Simulation summary

Y4Ni3RuSi4 (space group P-4m2) by DFT (r2SCAN) -> distance to the convex hull 33 meV per atom, cohesive energy per atom 5.43 eV atom⁻¹, Fermi-level density of states 0.66 per eV per atom, unrenormalized Sommerfeld coefficient γ0 18.7 mJ/(mol K²), ρ_calc 5.75 g/cc
Sr₃Au₂Zn₂P₄ (space group P3̄m1) by DFT (r2SCAN) -> distance to the convex hull 21 meV per atom, cohesive energy per atom 3.54 eV atom⁻¹, Fermi-level density of states 0.05 per eV per atom, unrenormalized Sommerfeld coefficient γ0 1.3 mJ/(mol K²), ρ_calc 6.21 g/cc, formation energy with SOC -0.941 eV atom⁻¹
Nb₄Al (space group Fmmm) by PBEsol+DMFT -> Sommerfeld parameter γ 12.500 mJ/(mol K²)
ordered Ta₀.₅Nb₀.₅W (space group F4̄3m) by DFT-PBEsol -> frequency of the lowest Γ-point optical mode (negative values denote imaginary frequencies) 164.0 cm-1, linear CTE α_avg (300 K) 5.342 10⁻⁶/K, heat-capacity-weighted average of the mode Grüneisen parameters at 300 K 1.712, Cp at 300 K 48.58 J/(mol K), entropy at 298.15 K 66.44 J/(mol K)
Zr₃RhAl₃Sn₂ (space group P6̄2m) by PBEsol+DMFT -> Sommerfeld parameter γ 23.508 mJ/(mol K²)
ordered CsHg₀.₅Cd₀.₅F₃ (space group Fm3̄m) by r²SCAN, quasi-harmonic to first order, at constant pressure, with the electrons' part, if any -> constant-pressure heat capacity Cp at 300 K computed with the r2SCAN functional 118.5 J/(mol K)
BaAuIn₂Sn (space group I4mm) by DFT (r2SCAN) -> distance to the convex hull 0.0 meV per atom, cohesive energy per atom 3.33 eV atom⁻¹, Fermi-level density of states 0.33 per eV per atom, unrenormalized Sommerfeld coefficient γ0 3.85 mJ/(mol K²), ρ_calc 8.06 g/cc, formation energy with SOC -0.639 eV atom⁻¹
Co9B2Ge4 (space group I-42m) by PBEsol+DMFT -> Sommerfeld parameter γ 57.73 mJ/(mol K²)